formula & symmetry & system & method & remark & net spin moment [μB/atom] \\
\hline
MnRuP4 & P2/m, No. 10 & - & r2SCAN+rVV10 & - & 0.17 \\
Sr2ScCrAsO3 & P4/nmm, No. 129 & - & DFT-r2SCAN & - & 0.00 \\
Fe4CoBi4 & I4/m, No. 87 & - & SOGGA & - & 1.28 \\
SmNb2N4 & Cmcm, No. 63 & - & DFT-r2SCAN & 4f moments left out & 0.00 \\
C10H10Cu3N4O12 & P2_1/c, No. 14 & - & r2SCAN+rVV10 & - & 0.03 \\
CsKUBr6 & F-43m & +0.5% biaxial strain in the (111) plane & DFT-PBEsol & - & 0.22 \\
YZrZn2 & P4/mmm, No. 123 & - & DFT-r2SCAN & - & 0.00 \\
Fe2InI6Cl2 & P1, No. 1 & - & r2SCAN+U+rVV10 & - & 0.00 \\